* Sr2Ag3Sn2 in C2/m: r²SCAN bare intraband plasma frequency ħω_p 3.70 eV, smallest principal value of unscreened ħω_p 2.39 eV, lowest plasmon energy 11.04 eV, Q_LSP (−ε′/ε″) at 633 nm 0.23, α_s (opaque sample) 44 %, visible transmittance T_vis at a film thickness of 10 nm 29 %
* F-43m GaAs(110) on Pm-3m SrZrO3(100), fit 3: r2SCAN+rVV10 ideal work of separation (W_sep) 0.850 J/m^2, minimum atom–atom distance between film and substrate 1.92 Å, interface dipole (ID) 1.81 eV
* MgAs2 in I4122, S on As's site, in the growth that favours it most: r2SCAN with HSE06 band edges formation energy with the Fermi level at midgap 1.86 eV
* cation-ordered rock-salt lithium orthoniobate, substitutional Sr on the Nb site, substituted fraction x = 1/4: r²SCAN lattice parameter a 8.600 Å, mean dopant–neighbour distance over the 3 closest atoms 2.366 Å, relative change in mean atomic volume 7.276 %